Simulation summary

r²SCAN predicts that Co6Fe5Ti (Cmmm, #65) has an E_hull of 20 meV per atom, a cohesive energy Ec of 4.93 eV atom⁻¹, a DOS(EF) of 0.42 per eV per atom, a bare electronic specific heat coefficient γ of 11.9 mJ/(mol K²) and a density of 8.02 g/cc.